According to PET-OMat-S (machine-learned potential), Al<sub>2</sub>Cr<sub>3</sub>ZrC<sub>2</sub> [P3m1] has a bulk modulus B<sub>0</sub> of 136 GPa.
According to PBE0, gallium replacing tin paired with nitrogen replacing oxygen in rutile SnO<sub>2</sub> [P4<sub>2</sub>/mnm] (remark: Ga_Sn–N_O(+3) has rearranged away from the named sites) has a (-1/+3) thermodynamic transition level above the valence band edge of 2.11 eV.
According to DFT-r2SCAN, Sn<sub>3</sub>Ru<sub>2</sub> [P-4c2] has a modulus of elasticity in shear of 63.8 GPa, an E-modulus of 166 GPa, a Poisson ratio of 0.30, a ρ<sub>calc</sub> of 9.69 g/cm^3, a bulk modulus under hydrostatic loading of 139 GPa and an elastic anisotropy index Aᵁ of 0.39.
At the DFT-r2SCAN level, the (101) surface of Ni3Pd11Sb2 [Pmmn] shows a specific surface energy of 1.54 J m-2.
At the DFT-r2SCAN level, a random substitutional alloy of Be<sub>0.375</sub>Zn<sub>0.625</sub>SiN<sub>2</sub> [Pna2<sub>1</sub>] shows a mixing energy of 41.3 meV/atom, a ΔH<sub>mix</sub>/[x(1 − x)] of 0.705 eV per shared site, a ρ<sub>calc</sub> of 4.35 g/cm^3 and an excess volume relative to Vegard's law of 0.6 %.
At the DFT-r2SCAN level, Ti<sub>2</sub>ScN<sub>3</sub> [Immm] shows a stiffness matrix element C<sub>44</sub> of 180 GPa, a stiffness matrix element C<sub>55</sub> of 203 GPa and a stiffness matrix element C<sub>66</sub> of 183 GPa.
According to DFT-HSE06, a neutral vacant indium site (site 1 of 2) in HfIn<sub>2</sub>MgO<sub>6</sub> [R3] (40-site supercell, all Δμ = 0 relative to the elemental phases) (remark: doubtful: it includes the strain energy of another functional's geometry) has an E<sub>form</sub> of 8.34 eV.
According to PET-OMat-S (machine-learned potential), Zn<sub>4</sub>NiRh<sub>3</sub> [P4/mmm] has a VRH shear modulus G of 68.62 GPa, a polycrystalline Young's modulus (Hill) of 180.3 GPa, an elastic constant C<sub>11</sub> of 213.4 GPa, an elastic constant C<sub>12</sub> of 135.3 GPa, an elastic constant C<sub>13</sub> of 133.9 GPa and an elastic constant C<sub>33</sub> of 220.8 GPa.
According to DFT-r2SCAN, In<sub>2</sub>CuSc [Cmcm] has an indium 5p occupation number per atom of 2.5 and a DOS-weighted average of E − E<sub>F</sub> over occupied In 5p states of -3.30 eV.
At the DFT-r2SCAN level, Hf<sub>2</sub>N [Pnnm] (spin-unpolarized) shows a formation energy of -1.35 eV/atom.
At the DFT-r2SCAN level, Ba6Ca2Ru3TaO18 [P3m1] shows an EFG V<sub>zz</sub> (Ta) of 6.38 ×10²¹ V/m², an EFG asymmetry parameter η at the Ta site of 0.02, a magnitude of the Ta quadrupole coupling constant of 489 MHz and a max. NQR freq. (Ta) of 105 MHz.
According to DFT-HSE06, HgMgTe<sub>2</sub> [R3m] has a 300 K lattice thermal conductivity (LTC) along a from the Peierls–Boltzmann equation using HSE06 of 2.79 W/(m·K), a phononic thermal conductivity κ<sub>ph</sub> parallel to the crystallographic b axis at 300 K from the BTE at the HSE06 level of 2.79 W/(m·K), a lattice thermal conductivity along the c axis at 300 K (BTE, HSE06) of 2.01 W/(m·K), a Λ<sub>50</sub> at 300 K (phonon BTE, HSE06) of 58.1 nm, an average isotopically pure lattice thermal conductivity at 300 K (BTE, HSE06) of 2.55 W/(m·K) and a relative weight of the four-phonon channel in the scattering of phonons that carry heat, from HSE06-based Boltzmann transport at 300 K of 28.0 %.
At the DFT-r2SCAN level, Ga<sub>4</sub>ZnBeIr<sub>6</sub> [P4mm] shows a ρ<sub>calc</sub> of 15.70 g/cm^3, a formation energy with respect to competing phases of 6 meV/atom and a cohesive energy (E<sub>coh</sub>) of 5.42 eV/atom.
At the DFT (LDA) level, Al<sub>4</sub>InN<sub>2</sub>As<sub>3</sub> [I-4m2] shows a lowest Γ-point phonon frequency excluding acoustic modes (imaginary reported as negative) of 42.57 1/cm.
According to SevenNet-l3i5 (machine-learned potential), Cs2CaSnO4 [P-1] (P-1 order) has a bulk modulus B<sub>0</sub> of 70 GPa.
At the DFT-r2SCAN level, Ca<sub>2</sub>GeSi [P2<sub>1</sub>/m] shows an interband ε<sub>2</sub> at 0.5 eV of 5.4, an interband ε<sub>2</sub> at 0.75 eV of 7.4, an interband ε<sub>2</sub> at 1 eV of 9.9, an interband ε<sub>2</sub> at 1.25 eV of 5.7, an interband ε<sub>2</sub> at 1.5 eV of 4.3 and an interband ε<sub>2</sub> at 2 eV of 6.8.
At the r2SCAN+rVV10 shifted to the HSE06 gap level, BiNaCs<sub>2</sub> [P6<sub>3</sub>/mmc] shows a calculated excess of the optical onset over the energy gap of 0.31 eV, an optical absorption edge at 10 μm⁻¹ (direct transitions only) of 1.68 eV, an α<sub>direct</sub> at λ = 589 nm of 33 per μm and an ideal solar cell efficiency for a 0.5 μm thick absorber with direct absorption only of 15.5 %.
At the DFT-r2SCAN level, Cu<sub>3</sub>Ni [Fm-3m] shows a Ni 3d PDOS at E<sub>F</sub> (states/eV/Ni atom) of 0.74 and a Cu 3d PDOS at E<sub>F</sub> (states/eV/Cu atom) of 0.11.
According to DFT-r2SCAN, In<sub>2</sub>Rh<sub>2</sub>Mg [Imma] has a bulk modulus B<sub>0</sub> of 101 GPa.
According to vdW-DF3-opt1, the (0001) surface plane of Pd<sub>3</sub>Pt<sub>2</sub>Y [R-3m] (21.1 Å thick film) (remark: doubtful: it includes the strain energy of another functional's geometry) has a specific surface energy of 1.73 J m-2.
According to r2SCAN+rVV10 with HSE06 band edges, F-43m HfPdSn(100) on R-3m AgScO2(01-12) has a valence band step from AgScO<sub>2</sub> to HfPdSn of 2.39 eV and a conduction band step from AgScO<sub>2</sub> to HfPdSn of -0.556 eV.
According to DFT-r2SCAN, InSc<sub>2</sub>P [R-3m] has a spectral reflectance R(λ) at 450 nm of 46 %, a spectral reflectance R(λ) at 550 nm of 46 %, a spectral reflectance R(λ) at 633 nm of 45 % and a spectral reflectance R(λ) at 650 nm of 45 %.
According to r2SCAN + SOC, K2ZnGe2O6 [C2221, no. 20] has a spin splitting of the valence band of 0.00 meV and a spin splitting of the conduction band of 0.00 meV.
According to DFT-r2SCAN, Rh<sub>2</sub>MgY<sub>2</sub> [Immm] has a stiffness matrix element C<sub>44</sub> of 23.1 GPa, a stiffness matrix element C<sub>55</sub> of 36.4 GPa and a stiffness matrix element C<sub>66</sub> of 23.6 GPa.
According to DFT-r2SCAN, AgLa<sub>3</sub>SiS<sub>7</sub> [P6<sub>3</sub>] has an EFG V<sub>zz</sub> (Si) of -1.01 ×10²¹ V/m² and an EFG asymmetry parameter η at the Si site of 0.00.
At the DFT-r2SCAN level, Rb3As5O9 [P31m] shows a nearest-neighbour bond length d(As–O) of 1.68 Å and a nearest-neighbour bond length d(Rb–O) of 2.86 Å.
At the DFT-r2SCAN level, Al<sub>2</sub>Cu<sub>2</sub>Pd<sub>2</sub>ZrMg [P-4m2] shows a Zr 4d PDOS at E<sub>F</sub> (states/eV/Zr atom) of 1.15, a Pd 4d PDOS at E<sub>F</sub> (states/eV/Pd atom) of 0.25, a Cu 3d PDOS at E<sub>F</sub> (states/eV/Cu atom) of 0.14 and an Al 3p PDOS at E<sub>F</sub> (states/eV/Al atom) of 0.44.
According to DFT-r2SCAN, Ag<sub>2</sub>SiO<sub>3</sub> [P2<sub>1</sub>2<sub>1</sub>2<sub>1</sub>] has an Ag rms displacement from equilibrium along a, ⟨u_a²⟩^(1/2), at 298 K of 0.118 Å, a root-mean-square displacement of silver atoms along b at 298 K of 0.122 Å, a r.m.s. amplitude of thermal vibration of Ag along the c-axis at T = 298 K of 0.134 Å, a Si rms displacement from equilibrium along a, ⟨u_a²⟩^(1/2), at 298 K of 0.086 Å, a root-mean-square displacement of silicon atoms along b at 298 K of 0.092 Å and a r.m.s. amplitude of thermal vibration of Si along the c-axis at T = 298 K of 0.093 Å.
At the DFT-HSE06 level, Ag<sub>2</sub>BaAs<sub>2</sub> [I4/mmm] (using the BaAg<sub>2</sub>Si<sub>2</sub> cell parameters) shows a N(E) within ~0.2 eV of E<sub>F</sub> of 0.160 states/eV per atom.
At the r2SCANh level, IrOsBaB<sub>2</sub> [I-4m2] shows a ρ<sub>calc</sub> of 9.92 g/cm^3 and a formation energy with respect to competing phases of -6 meV/atom.
According to DFT-r2SCAN, Ag<sub>4</sub>Ca<sub>3</sub>Sr<sub>2</sub> [P2<sub>1</sub>/c] has a density of states at the Fermi level of 0.56 per eV per atom.
According to r2SCAN and r2SCAN+rVV10, BiMg<sub>2</sub>BaSb [P3m1] (remark: signs depend on the cell's orientation) has a 33 component of the linear electro-optic tensor r of 0.59 pm/V, a 13 component of the linear electro-optic tensor r of -0.40 pm/V, a 22 component of the linear electro-optic tensor r of 0.17 pm/V and a 51 component of the linear electro-optic tensor r of 0.15 pm/V.